formula  space group  case  functional  remark  result
Ag2BeSiSe4  I-4  interstitial H  DFT-HSE06  -  (1-/1+) thermodynamic transition level above the valence band edge 1.38 eV; (1-/1+) thermodynamic transition level below the conduction band edge 1.06 eV
rhombohedral In5N2P2As  R3m  +0.8% biaxial strain in the (0001) plane  DFT-PBEsol  without LO-TO splitting  highest-frequency Γ mode without LO–TO splitting 507 cm⁻¹
trigonal Ni3Ga2Sb4  P-3m1  -  r²SCAN+rVV10  -  enthalpy of formation -0.2 eV per atom
trigonal Hf2Zr3N4  P-3m1  -  DFT-r2SCAN  -  plasma frequency 3.88 eV; rms band velocity at the Fermi level 4.02 ×10⁵ m/s; ρ0λ product 15.0 ×10⁻¹⁶ Ω m²; lowest plasma frequency ωp 3.56 eV; highest plasma frequency ωp in any direction 4.04 eV; resistivity scaling figure of merit ρλ for the best axis 14.4 ×10⁻¹⁶ Ω m²
hexagonal La2NiCuGe2(11-20) surface  P-6m2  4.2 Å film  PBEsol+DMFT  -  maximum long-time d-shell magnetic moment in the paramagnetic phase 0.189 Bohr magnetons; maximum short-time (τ = 0) d-shell moment 1.003 Bohr magnetons; m*/m_band 1.195
monoclinic MgGa2GeO6  P2_1/c  -  DFT-r2SCAN  -  enthalpy of formation -2.2 eV per atom
cubic Zn3BeTe4  P-43m  p-type conduction  r²SCAN + SOC  -  S (300 K, doping 1e+18 cm⁻³) 463 uV/K; S (300 K, doping 1e+19 cm⁻³) 269 uV/K; S (300 K, doping 1e+20 cm⁻³) 104 uV/K; S (300 K, doping 1e+21 cm⁻³) 30 uV/K
tetragonal BiF4  I4/mmm  -  DFT-r2SCAN  -  electronic band gap at the r2SCAN level without SOC 1.50 eV
TaMo2B2  P4/mbm  (100) surface, ending in Mo over B  DFT-r2SCAN  -  specific surface energy 3.1 J m⁻²
WCrRhIr  Pmmm  -  DFT-r2SCAN  -  absorption cross section per unit volume of a small sphere in water from 400 to 700 nm 7.9 μm²/μm³; absorption cross section per unit volume of a small sphere in water from 700 to 1350 nm 2.7 μm²/μm³
monoclinic CsNaYCl5  C2/c  -  r²SCAN+rVV10  -  calculated smallest direct gap 5.35 eV
trigonal GeSiO4  P3_121  -  DFT-r2SCAN  -  hole effective mass in the Fröhlich model 8.1 m₀; electron Fröhlich mass 0.49 m₀
AgAlGeTe4  I-4  temperature: 600, bands: hse06, carriers: holes, doping: 19  strained cells' levels (r²SCAN, without spin-orbit coupling)  -  hole deformation potential 3.1 eV
rhombohedral thallium hexafluorophosphate  R-3m  +1.6% biaxial strain in the (0001) plane  DFT-r2SCAN  -  lowest zone-center optical phonon frequency (negative if imaginary) -32.91 cm⁻¹; mean clamped-ion dielectric constant 2.189; orientationally averaged refractive index in the long-wavelength limit 1.480; birefringence (ne − no) 0.036
monoclinic ZnIn  P2_1/m  -  DFT-r2SCAN  -  spectral reflectance R(λ) at 450 nm 83 %; spectral reflectance R(λ) at 550 nm 81 %; spectral reflectance R(λ) at 633 nm 80 %; spectral reflectance R(λ) at 650 nm 80 %
orthorhombic NaV2O5  Pmmn  -  r²SCAN+U  -  average electron effective mass 34.00 m₀
orthorhombic NiPdGe2  Pmc2_1  -  DFT-r2SCAN  -  average net Bader charge per Ni atom -0.14 e; average net Bader charge per Pd atom -0.38 e; average net Bader charge per Ge atom 0.26 e
rhombohedral DyZnPO  R-3m  -  DFT-r2SCAN  -  electric field gradient Vzz at Zn 3.64 ×10²¹ V/m²; EFG asymmetry (Zn) 0.00; size of the Zn NMR quadrupolar coupling CQ 10.7 MHz; max. NQR freq. (Zn) 3.22 MHz; electric field gradient Vzz at P 0.81 ×10²¹ V/m²; EFG asymmetry (P) 0.00
Sm3Au3Bi4  I-43d  -  DFT-HSE06  4f levels left out  calculated smallest direct gap 0.83 eV
rhombohedral InCr(BO3)2  R-3  -  r²SCAN+U  -  size of the Cr NMR quadrupolar coupling CQ 3.30 MHz; max. NQR freq. (Cr) 1.65 MHz; electric field gradient Vzz at B 2.79 ×10²¹ V/m²; EFG asymmetry (B) 0.00; size of the B NMR quadrupolar coupling CQ 2.74 MHz; max. NQR freq. (B) 1.37 MHz
triclinic BaMgZn2F8  P-1  p-type conduction  HSE06 + SOC  -  S (900 K, doping 1e+18 cm⁻³) 847 uV/K; S (900 K, doping 1e+19 cm⁻³) 648 uV/K; S (900 K, doping 1e+20 cm⁻³) 450 uV/K; S (900 K, doping 1e+21 cm⁻³) 252 uV/K
rhombohedral Pb4CrSb3O13  R3m  -  r²SCAN+U shifted to the HSE06 gap  -  calculated absorption onset relative to the band gap 1.44 eV; direct absorption edge (α = 10 μm⁻¹) 3.81 eV; α_dir(589 nm) 0.079 per μm; ideal solar cell efficiency η (thickness L = 0.5 μm, direct absorption) 4.8 %
Lu2W3O12  C2/c  -  DFT-r2SCAN  -  stiffness matrix element C44 39.8 GPa; stiffness matrix element C55 35.5 GPa; stiffness matrix element C66 42.8 GPa; stiffness matrix element C15 4.3 GPa; stiffness matrix element C25 6.4 GPa; stiffness matrix element C35 -16.4 GPa
monoclinic BaBi2  P2_1/m  -  r²SCAN+rVV10  -  real part of the dielectric function at 633 nm 8.9; imaginary dielectric function ε2(633 nm) 19